Q: What does HSE06 + spin-orbit coupling give for InAs/Al0.5625Ga0.4375As0.4375Sb0.5625 on InP(001)?
A: The electron barrier from InAs into Al0.5625Ga0.4375As0.4375Sb0.5625 is 1.22 eV, the hole barrier from InAs into Al0.5625Ga0.4375As0.4375Sb0.5625 is -0.0869 eV, the theoretical band gap Eg of InAs is 0.319 eV and the theoretical band gap Eg of Al0.5625Ga0.4375As0.4375Sb0.5625 is 1.45 eV.

Task: estimate the HSE06 + spin-orbit coupling result for the In0.625Al0.375As0.5625P0.4375/InP interface, pseudomorphic on InP(110).
Answer: electron barrier from In0.625Al0.375As0.5625P0.4375 into InP -0.197 eV, hole barrier from In0.625Al0.375As0.5625P0.4375 into InP 0.113 eV, theoretical band gap Eg of In0.625Al0.375As0.5625P0.4375 1.468 eV and theoretical band gap Eg of InP 1.384 eV